Simulation summary

Calculations on Ba4Mg3H14 (P-62m) with r2SCAN meta-GGA yield an ab-plane effective electron mass of 1.1 m_e and an effective electron mass in the c direction of 0.70 m_e.